First-principles data

Formula & Symmetry & Theory & Result \\
\hline
KAl(SO4)2 & P-3 & PBE & unit-cell volume (12 atoms) 164.9 Å³ \\
orthorhombic Ca2 Cu3 Ga4 & Fmmm, no. 69 & r2SCAN & unit-cell volume 642.6 Å³; number of atoms in the cell 36 \\
orthorhombic ordered Sn0.375Si0.125Ge0.5 & Amm2, no. 38 & vdW-DF-cx & unit-cell volume 437.2 Å³; number of atoms in the cell 16 \\
rhombohedral Mg1 O2 Ti1 & R3m, no. 160 & r2SCAN & unit-cell volume (hexagonal axes) 112.9 Å³; number of formula units Z 3; volume per atom 9.410 Å³ \\
cubic Ba2 Hf1 O6 Ti1 & Fm-3m, no. 225 & r2SCAN+U & unit-cell volume 544.8 Å³; number of formula units Z 4 \\
cubic Mo1 W3 & Fm-3m, no. 225 & EAM (force field) & unit-cell volume 254.3 Å³; number of formula units Z 4; volume per atom 15.89 Å³ \\
rhombohedral Ba4 Cr1 Mo2 O12 & R-3m, no. 166 & PBE+U & unit-cell volume (hexagonal axes) 794.6 Å³; number of atoms in the cell 57 \\
monoclinic Al1 Ga3 Hg2 Se4 & Cm, no. 8 & PET-MAD-S 1.6 (machine-learned potential) & unit-cell volume 548.4 Å³; number of formula units Z 2 \\